## GaRh4Sc2Ge (P4/mmm, tetragonal)
DFT (r2SCAN) results
interband ε2 at 0.5 eV: 19
interband ε2 at 0.75 eV: 12
interband ε2 at 1 eV: 14
interband ε2 at 1.25 eV: 17
interband ε2 at 1.5 eV: 21
interband ε2 at 2 eV: 19

## NbHf4C4 (I4/m, tetragonal)
DFT (r2SCAN) results
interband ε2 at 3 eV: 10
interband ε2 at 5 eV: 8.6

## Ta5N6 (P63/mcm)
DFT (r2SCAN) results
interband ε2 at 3 eV: 13
interband ε2 at 5 eV: 9.6

## Sn7Ba2 (R-3m, rhombohedral)
DFT (r2SCAN) results
interband ε2 at 0.5 eV: 156
interband ε2 at 0.75 eV: 91
interband ε2 at 1 eV: 62
interband ε2 at 1.25 eV: 39
interband ε2 at 1.5 eV: 29
interband ε2 at 2 eV: 18